First-principles data

compound, symmetry, method, width of the hyperbolic range of photon energy [eV], chroma C*, lightness L*, redness a*, yellowness b*, least plasma energy over polarisations [eV]
intermetallic ZnAl5, P6_3/mmc, DFT (r2SCAN), 0.00, 0.0, 96, 0.00, 0.0, 9.02